First-principles data

With r2SCAN+rVV10, we obtain for Na2TlBiBr6 in R3 an electrons per atom (filled shells, Tl 6s) of 2.0, a band centre from the valence band top (filled shells, Tl 6s) of -3.43 eV, an electrons per atom (filled shells, Tl 6p) of 0.8, an electrons per atom (filled shells, Bi 6s) of 2.0, a band centre from the valence band top (filled shells, Bi 6s) of -9.68 eV and an electrons per atom (filled shells, Bi 6p) of 2.0.
With DFT (r2SCAN), we obtain for Sr2Pt6SiAs in R-3m an electrons per atom (filled shells, As 4p) of 3.8 and a band centre from the Fermi level (filled shells, As 4p) of -5.10 eV.
Calculations on Ba2GeTe4 in Ama2 with r2SCAN+rVV10 yield an electrons per atom (filled shells, Ba 5p) of 6.0, a band centre from the valence band top (filled shells, Ba 5p) of -12.93 eV, an electrons per atom (filled shells, Ge 4s) of 1.4, a band centre from the valence band top (filled shells, Ge 4s) of -8.82 eV, an electrons per atom (filled shells, Ge 4p) of 2.5 and an electrons per atom (filled shells, Te 5s) of 1.8.
Calculations on RbZnSbBr6 in P312 with r2SCAN+rVV10 yield an electrons per atom (filled shells, Sb 5p) of 2.1, an electrons per atom (filled shells, Br 4p) of 5.5 and a band centre from the valence band top (filled shells, Br 4p) of -1.90 eV.
With r2SCAN+rVV10, we obtain for Cs2SiOS2 in P-1 an electrons per atom (filled shells, S 3p) of 5.0 and a band centre from the valence band top (filled shells, S 3p) of -1.03 eV.
With DFT (r2SCAN), we obtain for ScCo2Al in Fm-3m an electrons per atom (filled shells, Sc 3d) of 2.1, a band centre from the Fermi level (filled shells, Sc 3d) of -2.07 eV, an electrons per atom (filled shells, Co 3d) of 8.0, a band centre from the Fermi level (filled shells, Co 3d) of -1.49 eV, an electrons per atom (filled shells, Al 3p) of 2.5 and a band centre from the Fermi level (filled shells, Al 3p) of -2.86 eV.
Calculations on C9H7CrNO3 in P-1 with r2SCAN+rVV10 yield an electrons per atom (filled shells, N 2p) of 4.1, a band centre from the valence band top (filled shells, N 2p) of -6.09 eV, an electrons per atom (filled shells, H 1s) of 0.6, a band centre from the valence band top (filled shells, H 1s) of -7.19 eV, an electrons per atom (filled shells, Cr 3d) of 5.3 and a band centre from the valence band top (filled shells, Cr 3d) of -1.40 eV.
With r2SCAN+U, we obtain for SrNiTi(PO4)3 in R3 an electrons per atom (filled shells, O 2p) of 5.0 and a band centre from the valence band top (filled shells, O 2p) of -3.11 eV.
With r2SCAN+U, we obtain for CuOsF6 in P-31c an electrons per atom (filled shells, Cu 3d) of 9.7, a band centre from the valence band top (filled shells, Cu 3d) of -1.09 eV, an electrons per atom (filled shells, Os 5d) of 5.1, a band centre from the valence band top (filled shells, Os 5d) of -5.29 eV, an electrons per atom (filled shells, F 2p) of 5.5 and a band centre from the valence band top (filled shells, F 2p) of -5.72 eV.
Calculations on Ca5MnP4 in Cm with DFT (r2SCAN) yield an electrons per atom (filled shells, Mn 3d) of 5.5, a band centre from the valence band top (filled shells, Mn 3d) of -2.68 eV, an electrons per atom (filled shells, P 3p) of 4.9 and a band centre from the valence band top (filled shells, P 3p) of -1.48 eV.
With r2SCAN+rVV10, we obtain for CuMnTe4 in P2_1/c an electrons per atom (filled shells, Cu 3d) of 9.7, a band centre from the Fermi level (filled shells, Cu 3d) of -2.69 eV, an electrons per atom (filled shells, Mn 3d) of 5.4, a band centre from the Fermi level (filled shells, Mn 3d) of -3.55 eV, an electrons per atom (filled shells, Te 5s) of 1.9 and a band centre from the Fermi level (filled shells, Te 5s) of -11.67 eV.
Calculations on Sr3CaHf4O12 in Pm with DFT (r2SCAN) yield an electrons per atom (filled shells, Hf 5d) of 1.8, a band centre from the valence band top (filled shells, Hf 5d) of -2.65 eV, an electrons per atom (filled shells, O 2p) of 5.1 and a band centre from the valence band top (filled shells, O 2p) of -1.60 eV.
With r2SCAN+rVV10, we obtain for Li2CuTaSe4 in P-42m an electrons per atom (filled shells, Cu 3d) of 9.7, a band centre from the valence band top (filled shells, Cu 3d) of -1.70 eV, an electrons per atom (filled shells, Ta 5d) of 3.9, an electrons per atom (filled shells, Se 4p) of 4.7 and a band centre from the valence band top (filled shells, Se 4p) of -2.26 eV.
With r2SCAN+rVV10, we obtain for BaSrPtSi in R3m an electrons per atom (filled shells, Ba 5p) of 6.0, a band centre from the Fermi level (filled shells, Ba 5p) of -14.04 eV, an electrons per atom (filled shells, Pt 5d) of 9.2, a band centre from the Fermi level (filled shells, Pt 5d) of -3.56 eV, an electrons per atom (filled shells, Si 3p) of 3.5 and a band centre from the Fermi level (filled shells, Si 3p) of -2.62 eV.
Calculations on La2Rh9B6 in P6/mmm with DFT (r2SCAN) yield an electrons per atom (filled shells, B 2p) of 2.3 and a band centre from the Fermi level (filled shells, B 2p) of -4.48 eV.
With DFT (r2SCAN), we obtain for Pd5SbTe in P4/mmm an electrons per atom (filled shells, Pd 4d) of 9.4, a band centre from the Fermi level (filled shells, Pd 4d) of -3.04 eV, an electrons per atom (filled shells, Sb 5s) of 1.6, a band centre from the Fermi level (filled shells, Sb 5s) of -10.30 eV, an electrons per atom (filled shells, Sb 5p) of 3.2 and a band centre from the Fermi level (filled shells, Sb 5p) of -4.53 eV.
With DFT (r2SCAN), we obtain for Sc4AsTe3 in Cmmm an electrons per atom (filled shells, Te 5s) of 1.7, a band centre from the Fermi level (filled shells, Te 5s) of -12.64 eV, an electrons per atom (filled shells, Te 5p) of 4.7 and a band centre from the Fermi level (filled shells, Te 5p) of -4.28 eV.
With DFT (r2SCAN), we obtain for neptunium hexaboride (NpB6) in Pm-3m an electrons per atom (filled shells, Np 6d) of 1.7, a band centre from the Fermi level (filled shells, Np 6d) of -5.35 eV, an electrons per atom (filled shells, Np 5f) of 4.3, a band centre from the Fermi level (filled shells, Np 5f) of -1.25 eV, an electrons per atom (filled shells, B 2p) of 2.4 and a band centre from the Fermi level (filled shells, B 2p) of -6.05 eV.
Calculations on La2MgRu in Cmcm with r2SCAN+rVV10 yield an electrons per atom (filled shells, La 5d) of 2.3, a band centre from the Fermi level (filled shells, La 5d) of -1.67 eV, an electrons per atom (filled shells, La 4f) of 0.2, a band centre from the Fermi level (filled shells, La 4f) of -1.55 eV, an electrons per atom (filled shells, Ru 4d) of 7.5 and a band centre from the Fermi level (filled shells, Ru 4d) of -1.88 eV.
With DFT (r2SCAN), we obtain for Y2MgRh2 in Immm an electrons per atom (filled shells, Y 4d) of 2.0, a band centre from the Fermi level (filled shells, Y 4d) of -2.23 eV, an electrons per atom (filled shells, Rh 4d) of 8.6 and a band centre from the Fermi level (filled shells, Rh 4d) of -2.32 eV.
With r2SCAN+U, we obtain for NaTl2Cr3F12 in C2/m an electrons per atom (filled shells, F 2p) of 5.6 and a band centre from the valence band top (filled shells, F 2p) of -3.73 eV.
With r2SCAN+rVV10, we obtain for CdBeTe2 in Pmn2_1 an electrons per atom (filled shells, Cd 4d) of 10, a band centre from the valence band top (filled shells, Cd 4d) of -8.64 eV, an electrons per atom (filled shells, Te 5s) of 1.6, a band centre from the valence band top (filled shells, Te 5s) of -11.25 eV, an electrons per atom (filled shells, Te 5p) of 4.6 and a band centre from the valence band top (filled shells, Te 5p) of -2.60 eV.
With r2SCAN+rVV10, we obtain for TiVSe2I2 in Imm2 an electrons per atom (filled shells, Ti 3d) of 2.7, a band centre from the valence band top (filled shells, Ti 3d) of -2.32 eV, an electrons per atom (filled shells, V 3d) of 3.7, a band centre from the valence band top (filled shells, V 3d) of -1.82 eV, an electrons per atom (filled shells, Se 4p) of 4.5 and a band centre from the valence band top (filled shells, Se 4p) of -3.00 eV.
Calculations on Ba2SnIr3O12 in C2 with DFT (r2SCAN) yield an electrons per atom (filled shells, Ir 5d) of 6.2, a band centre from the valence band top (filled shells, Ir 5d) of -4.58 eV, an electrons per atom (filled shells, O 2p) of 4.9 and a band centre from the valence band top (filled shells, O 2p) of -3.57 eV.
With r2SCAN+rVV10, we obtain for K3CeY2Se6 in C2/m an electrons per atom (filled shells, Se 4p) of 4.9 and a band centre from the valence band top (filled shells, Se 4p) of -2.83 eV.
With DFT (r2SCAN), we obtain for CrFe14Co in Cmmm an electrons per atom (filled shells, Cr 3d) of 5.0, a band centre from the Fermi level (filled shells, Cr 3d) of -3.31 eV, an electrons per atom (filled shells, Fe 3d) of 6.8, a band centre from the Fermi level (filled shells, Fe 3d) of -2.48 eV, an electrons per atom (filled shells, Co 3d) of 7.8 and a band centre from the Fermi level (filled shells, Co 3d) of -2.70 eV.
With r2SCAN+rVV10, we obtain for K3Ge2I7 in I4/mmm an electrons per atom (filled shells, K 3p) of 6.0, a band centre from the valence band top (filled shells, K 3p) of -14.40 eV, an electrons per atom (filled shells, Ge 4s) of 1.9, a band centre from the valence band top (filled shells, Ge 4s) of -7.27 eV, an electrons per atom (filled shells, Ge 4p) of 2.0 and an electrons per atom (filled shells, I 5p) of 5.4.
With DFT (r2SCAN), we obtain for Sc3Ni2Ag in P4/mmm an electrons per atom (filled shells, Sc 3d) of 1.9, a band centre from the Fermi level (filled shells, Sc 3d) of -2.02 eV, an electrons per atom (filled shells, Ni 3d) of 8.9, a band centre from the Fermi level (filled shells, Ni 3d) of -2.13 eV, an electrons per atom (filled shells, Ag 4d) of 9.7 and a band centre from the Fermi level (filled shells, Ag 4d) of -5.37 eV.
Calculations on BaCu2(PO4)2 in P-1 with r2SCAN+U yield an electrons per atom (filled shells, Ba 5p) of 6.0, a band centre from the valence band top (filled shells, Ba 5p) of -10.31 eV, an electrons per atom (filled shells, Cu 3d) of 9.2, a band centre from the valence band top (filled shells, Cu 3d) of -3.38 eV, an electrons per atom (filled shells, P 3p) of 1.1 and a band centre from the valence band top (filled shells, P 3p) of -5.08 eV.
With r2SCAN+rVV10, we obtain for Sr4Bi3 in I-43d an electrons per atom (filled shells, Bi 6s) of 1.8, a band centre from the Fermi level (filled shells, Bi 6s) of -9.69 eV, an electrons per atom (filled shells, Bi 6p) of 4.8 and a band centre from the Fermi level (filled shells, Bi 6p) of -1.04 eV.
Calculations on Zr4Co3Ge in Pm with DFT (r2SCAN) yield an electrons per atom (filled shells, Ge 4p) of 3.2 and a band centre from the Fermi level (filled shells, Ge 4p) of -3.09 eV.
With r2SCAN+rVV10, we obtain for C7H10NO6P in P-1 an electrons per atom (filled shells, O 2p) of 4.9, a band centre from the valence band top (filled shells, O 2p) of -3.15 eV, an electrons per atom (filled shells, N 2p) of 3.9 and a band centre from the valence band top (filled shells, N 2p) of -6.90 eV.